Crystal & Space group & Theory & Result \\
\hline
vacancy-ordered double perovskite K$_2$SeBr$_6$ & - & PBE+D3(BJ) & unit-cell volume (Z = 4) 1124 Å³ \\
GeSnO4 & F-43m & rigid-ion Morse (force field) & unit-cell volume 592.2 Å³; number of formula units Z 4 \\